DFT results

At the DFT-r2SCAN level, Cu₂ZnZr₃ (P4/mmm, tetragonal) shows an interband ε2 at 0.5 eV of 64, an interband ε2 at 0.75 eV of 47, an interband ε2 at 1 eV of 40, an interband ε2 at 1.25 eV of 27, an interband ε2 at 1.5 eV of 21 and an interband ε2 at 2 eV of 19.